{"formula": "cobalt hafnium niobium silicide (Co4HfNbSi4)", "sg": "Cmmm, no. 65", "case": "uniaxial [100] strain of +2.4%", "xc": "optB86b-vdW", "theoretical energy band gap [eV]": 0.00}
{"formula": "barium silver gallium silicide (BaAgGa2Si)", "sg": "Imm2, no. 44", "xc": "r2SCAN", "EFG tensor eigenvalue V_zz for Si [×10²¹ V/m²]": -2.16, "η_Q(Si)": 0.15}